formula, symmetry, method, result
Mg2PdIn, F-43m, r2SCAN meta-GGA, root-mean-square Fermi velocity 11.98 10⁵ m/s
monoclinic Ge₂AsS₂, C2/m, r2SCAN meta-GGA, root-mean-square Fermi velocity 5.01 10⁵ m/s; plasma frequency along a 3.67 eV; plasma frequency along b 2.79 eV; plasma frequency along c 1.54 eV; mean plasma frequency within the layers in r2SCAN 3.26 eV
rhombohedral Pd₄Mo₃, R-3, r2SCAN meta-GGA, root-mean-square Fermi velocity 2.05 10⁵ m/s; plasma frequency along a 2.70 eV; plasma frequency along b 2.70 eV; plasma frequency along c 2.81 eV
cubic TaTiSr₂O₆, Fm-3m, r2SCAN meta-GGA, root-mean-square Fermi velocity 5.18 10⁵ m/s
δ-WN, P-6m2, r2SCAN meta-GGA, root-mean-square Fermi velocity 7.64 10⁵ m/s; plasma frequency along a 8.43 eV; plasma frequency along b 8.43 eV; plasma frequency along c 8.79 eV